Calculated properties

| compound | symmetry | theory | Drude plasma energy at the r2SCAN level, with any correction for the spin-orbit interaction [eV] |
|---|---|---|---|
| GeSiTe3 | P-31m | the bands' velocities (r2SCAN, with PBEsol's spin-orbit correction) | 2.32 |